Formula, Symmetry, Functional, Result
triclinic CaCl8HfLi2, P-1, r²SCAN+rVV10 shifted to the HSE06 gap, refractive index at 589 nm (at 43° from b) 1.74; refractive index at 589 nm (at 21° from c) 1.78; refractive index at 589 nm (at 36° from a) 1.80
monoclinic BiRb2ScTe4, P2/m, r²SCAN shifted to the HSE06 gap+SOC, refractive index at 589 nm (nearly perpendicular to the ab plane) 3.19; refractive index at 589 nm (along b) 3.83; refractive index at 589 nm (at 5° from a) 4.72
triclinic C7H7LaN2O8, P-1, r²SCAN+rVV10 shifted to the HSE06 gap, refractive index at 589 nm (at 44° from a) 1.56; refractive index at 589 nm (at 56° from b) 1.77; refractive index at 589 nm (at 48° from c) 1.85
Li2AgBiBr6, C2, r²SCAN+rVV10 shifted to the HSE06 gap, refractive index at 589 nm (at 23° from c) 2.20; refractive index at 589 nm (at 42° from a) 2.30; refractive index at 589 nm (along b) 2.32